crystal	space group	functional	result
triclinic CuSeO₄·H₂O	P1̄	r²SCAN	total magnetic moment 0.00 μB per formula unit
FePtAl2	P4/mmm	r²SCAN	net moment per formula unit 0.00 μB
monoclinic NiO₅PV	C2/m	r²SCAN+U	magnetic moment per formula unit 2.0 μB
TiVC	I-42d	r²SCAN	total magnetic moment per formula unit 0.00 μB